First-principles data

Task: estimate the PBEsol+DMFT result for V3CoN2 in P63/mmc.
Answer: electronic heat capacity coefficient γ 20.952 mJ/(mol K²)

Q: What does PBEsol+DMFT give for B2 CoHf in Pm3̄m?
A: The electronic heat capacity coefficient γ is 8.814 mJ/(mol K²).

Q: What does PBEsol+DMFT give for Hf₃TiBi₂P₂ in P3m1?
A: The electronic heat capacity coefficient γ is 5.216 mJ/(mol K²).

Task: estimate the PBEsol+DMFT result for CoNiPt₂ in Pmmm ((2,2) superlattice).
Answer: electronic heat capacity coefficient γ 50.84 mJ/(mol K²)

Task: estimate the PBEsol+DMFT result for cherepanovite (rhodium monoarsenide) (RhAs).
Answer: electronic heat capacity coefficient γ 2.128 mJ/(mol K²)

Q: What does PBEsol+DMFT give for TaNbZn₂ in P4mm?
A: The electronic heat capacity coefficient γ is 10.104 mJ/(mol K²).

Q: What does PBEsol+DMFT give for WVS₂Se₂ in P6̄m2?
A: The electronic heat capacity coefficient γ is 13.998 mJ/(mol K²).

Task: estimate the PBEsol+DMFT result for SnHfMoS₆ in P3m1 (at 4 GPa).
Answer: electronic heat capacity coefficient γ 7.227 mJ/(mol K²)

Q: What does PBEsol+DMFT give for Ca3Mn2CoRu3P6 in F222?
A: The electronic heat capacity coefficient γ is 23.13 mJ/(mol K²).

Q: What does PBEsol+DMFT give for VTe4 in P4/mcc?
A: The electronic heat capacity coefficient γ is 7.900 mJ/(mol K²).

Task: estimate the PBEsol+DMFT result for HfNiP in P6̄m2 ((0001) plane strained biaxially by +2.4%).
Answer: electronic heat capacity coefficient γ 4.683 mJ/(mol K²)

Q: What does PBEsol+DMFT give for the (100) surface of Pd4AgSn in C2/m (4.2 Å film)?
A: The electronic heat capacity coefficient γ is 9.882 mJ/(mol K²).

Task: estimate the PBEsol+DMFT result for Mo₃SSe₃Te₂ in P3m1.
Answer: electronic heat capacity coefficient γ 6.435 mJ/(mol K²)

Task: estimate the PBEsol+DMFT result for HfRhIn5 in P4/mmm.
Answer: electronic heat capacity coefficient γ 6.692 mJ/(mol K²)

Task: estimate the PBEsol+DMFT result for RuC₂ in Immm.
Answer: electronic heat capacity coefficient γ 1.821 mJ/(mol K²)

Q: What does PBEsol+DMFT give for ZrNi₂ in Fd3̄m?
A: The electronic heat capacity coefficient γ is 8.898 mJ/(mol K²).